Computed values

RbSbH₂Br₈ (P1̄) | r²SCAN+rVV10 | electrons per atom (filled shells, Rb 4p) 6.0 | band centre from the valence band top (filled shells, Rb 4p) -9.51 eV | electrons per atom (filled shells, Sb 5s) 1.4 | band centre from the valence band top (filled shells, Sb 5s) -9.92 eV | electrons per atom (filled shells, Sb 5p) 2.4 | electrons per atom (filled shells, H 1s) 0.5
Cs₆H₂BrF₃ (C2/m) | r²SCAN+rVV10 | electrons per atom (filled shells, Cs 5p) 5.9 | band centre from the valence band top (filled shells, Cs 5p) -8.03 eV | electrons per atom (filled shells, H 1s) 1.6 | band centre from the valence band top (filled shells, H 1s) -0.09 eV | electrons per atom (filled shells, Br 4p) 5.8 | band centre from the valence band top (filled shells, Br 4p) -2.13 eV
BaGeO3 (P-1) | r2SCAN | electrons per atom (filled shells, O 2p) 5.2 | band centre from the valence band top (filled shells, O 2p) -1.69 eV
La₆As₂SeS₃ (C2/m) | r²SCAN+rVV10 | electrons per atom (filled shells, La 5d) 2.0 | electrons per atom (filled shells, La 4f) 0.2 | band centre from the Fermi level (filled shells, La 4f) -2.41 eV | electrons per atom (filled shells, As 4s) 1.4 | band centre from the Fermi level (filled shells, As 4s) -10.58 eV | electrons per atom (filled shells, As 4p) 3.7
Fe2AsTe3 (Pm) | r2SCAN | electrons per atom (filled shells, Fe 3d) 7.0 | band centre from the Fermi level (filled shells, Fe 3d) -1.90 eV | electrons per atom (filled shells, As 4s) 1.8 | band centre from the Fermi level (filled shells, As 4s) -11.09 eV | electrons per atom (filled shells, As 4p) 3.6 | band centre from the Fermi level (filled shells, As 4p) -3.37 eV
LaNbRh2Bi2 (Pmn21) | r2SCAN | electrons per atom (filled shells, Rh 4d) 8.4 | band centre from the valence band top (filled shells, Rh 4d) -2.55 eV | electrons per atom (filled shells, Bi 6s) 1.6 | band centre from the valence band top (filled shells, Bi 6s) -11.12 eV | electrons per atom (filled shells, Bi 6p) 3.5 | band centre from the valence band top (filled shells, Bi 6p) -2.89 eV
Al4GeO8 (C2/m) | r2SCAN | electrons per atom (filled shells, Al 3p) 0.7 | band centre from the valence band top (filled shells, Al 3p) -4.03 eV | electrons per atom (filled shells, Ge 4s) 0.6 | band centre from the valence band top (filled shells, Ge 4s) -7.86 eV | electrons per atom (filled shells, Ge 4p) 1.0 | band centre from the valence band top (filled shells, Ge 4p) -4.69 eV
Cr₂NiSrO₈ (R3̄) | r²SCAN+U | electrons per atom (filled shells, Ni 3d) 8.1 | band centre from the valence band top (filled shells, Ni 3d) -2.35 eV | electrons per atom (filled shells, Cr 3d) 3.9 | band centre from the valence band top (filled shells, Cr 3d) -4.00 eV | electrons per atom (filled shells, O 2p) 4.8 | band centre from the valence band top (filled shells, O 2p) -2.55 eV